Crystal, Space group, Functional, Remark, Result
chalcopyrite AgGaSe2, -, PET-MAD-S 1.6 (machine-learned potential), -, unit cell volume 398.0 Å³; number of formula units Z 4; volume per atom 24.87 Å³
CrN2V, I4mm, DFT (PBEsol), -, unit cell volume (Z = 2) 80.05 Å³; volume per atom 10.01 Å³
AgGaTi6, P-6m2, r2SCAN meta-GGA, -, unit cell volume 132.9 Å³; number of atoms in the cell 8
A15 Cr3Si, -, r2SCAN+D4, -, unit cell volume (Z = 2) 90.40 Å³
AlB5P6, P-62m, PBE+D3(BJ), -, unit cell volume (12 atoms) 195.7 Å³
FeSi2U, P21/m, r2SCAN meta-GGA, -, unit cell volume (Z = 2) 129.1 Å³
LuRhSn, P-62m, DFT (PBEsol), -, unit cell volume 176.3 Å³; number of atoms in the cell 9
EuTa2N4, Cmcm, r2SCAN meta-GGA, -, unit cell volume (Z = 4) 339.4 Å³
rock-salt SY, -, rVV10, -, unit cell volume 172.9 Å³; number of atoms in the cell 8
NpO8Ra6, Fm-3m, r2SCAN meta-GGA, -, unit cell volume 1420 Å³; number of formula units Z 4
Li2SrSiO4, I-42m, DFT (PBEsol), -, unit cell volume 175.5 Å³; number of atoms in the cell 16; volume per atom 10.97 Å³
AgBaPd4, Cmmm, r2SCAN meta-GGA, -, unit cell volume 239.2 Å³; number of formula units Z 2
CaCd2V2O7, Cmc21, PBE+U, -, unit cell volume 571.7 Å³; number of atoms in the cell 48
Cu6S8SnW, P-4m2, r2SCAN meta-GGA, -, unit cell volume (Z = 1) 299.8 Å³; volume per atom 18.74 Å³
CsFSe2U, P21/m, r2SCAN+rVV10, -, unit cell volume (Z = 2) 318.2 Å³
MgS2, P63/mmc, DFT-LDA, -, unit cell volume (6 atoms) 120.6 Å³; volume per atom 20.10 Å³
Be7Cu16Si7SnSrTe32, P-42m, HSEsol, -, unit cell volume (64 atoms) 1626 Å³
AsB2In2P3, P3m1, OFR2, -, unit cell volume 140.5 Å³; number of formula units Z 1
ISiTe, C2/m, rVV10, doubtful: it relaxed to a cell whose proportions differ from the given one's by over 8%, unit cell volume 426.4 Å³; number of atoms in the cell 12
Mn2Na2O3, P43212, PBE+U, -, unit cell volume 397.9 Å³; number of formula units Z 4
CN2NbTa2, Cm, r2SCAN meta-GGA, -, unit cell volume 132.0 Å³; number of formula units Z 2
MoNbS8W2, Pmm2, GFN1-xTB (tight binding), -, unit cell volume 203.5 Å³; number of atoms in the cell 12
AgAlScZn, F-43m, DFT-LDA, -, unit cell volume (Z = 4) 255.7 Å³; volume per atom 15.98 Å³
Ni4PtGe3, Pm, DFT-LDA, -, unit cell volume (Z = 1) 99.99 Å³